First-principles data

Compound	Symmetry	Case	observed	Theory	Result
AgAuS2	C2/m	at 300 K	-	r2SCAN+rVV10	lattice thermal conductivity κ_L 3.8 W m-1 K-1; isotope-pure lattice thermal conductivity (LTC) 3.8 W m-1 K-1; phonon thermal conductivity κ_ph in grains of size 100 nm 3.2 W m-1 K-1; phononic thermal diffusivity 2.0 mm²/s; isochoric heat capacity per unit volume 1.91 MJ/(m³ K); anharmonic linewidth/frequency (heat-capacity-weighted, %) 2.1
4H-Ge	P63/mmc	at 300 K	Ge (Fd-3m): thermal conductivity 59.9 W/(m K) (near room temperature); Ge (diamond cubic, Fd-3m): thermal conductivity 58.6 W/(m K) (298 K)	r2SCAN	phonon thermal conductivity along the a axis 46 W m-1 K-1; κ_L,b 46 W m-1 K-1; c-axis lattice thermal conductivity 39 W m-1 K-1